Simulation summary

Calculations on hexagonal close-packed Mg (+4.5% biaxial strain in (10-10), no Poisson relaxation) with DFT-PBE (remark: doubtful) yield a mean Fermi velocity of 9.885 10⁵ m/s and an energy relative to the unstrained cell of 19.47 meV/atom.
With DFT-PBE, we obtain for L12 GeNi3 (under 12 GPa pressure) a mean Fermi velocity of 1.661 10⁵ m/s.
With rVV10, we obtain for B2 ScPt in Pm-3m (remark: doubtful) a mean Fermi velocity of 6.663 10⁵ m/s.
With DFT-PBE, we obtain for SZr in P4/nmm (remark: doubtful) a mean Fermi velocity of 4.716 10⁵ m/s.
Calculations on BaSi in Cmcm with DFT (r2SCAN) (remark: doubtful) yield a mean Fermi velocity of 2.902 10⁵ m/s.
With rSCAN, we obtain for α-Ta2C in P-3m1 (at 9 GPa) (remark: doubtful) a mean Fermi velocity of 4.597 10⁵ m/s.
With DFT-PBE, we obtain for Ni3Si in Pm-3m (-1.6% uniaxial strain parallel to [110]) a mean Fermi velocity of 1.655 10⁵ m/s, an energy relative to the unstrained cell of 2.700 meV/atom and a uniaxial stress, positive in tension of -5.016 GPa.
Calculations on CNb in P63/mmc with DFT (r2SCAN) (remark: doubtful) yield a mean Fermi velocity of 4.502 10⁵ m/s.
With WC, we obtain for B2 RuZr (biaxially strained by -3% in the (001) plane) (remark: doubtful) a mean Fermi velocity of 6.106 10⁵ m/s.
With DFT-PBE, we obtain for MoRu3 in Pm-3m (remark: doubtful) a mean Fermi velocity of 4.915 10⁵ m/s.
Calculations on AgAu in P3m1 with BLYP (remark: doubtful) yield a mean Fermi velocity of 13.01 10⁵ m/s.
With DFT (LDA), we obtain for L11 PtCu in R-3m (+4.5% uniaxial strain along [0001]) a mean Fermi velocity of 8.378 10⁵ m/s, a Drude plasma energy (mean over directions) of 7.433 eV, a Drude plasma energy (in the basal plane) of 8.130 eV, a Drude plasma energy (along c) of 5.793 eV, a resistivity times mean free path, ρλ (mean over directions) of 7.791 10⁻¹⁶ Ω m² and a resistivity times mean free path, ρλ (in the basal plane) of 6.752 10⁻¹⁶ Ω m².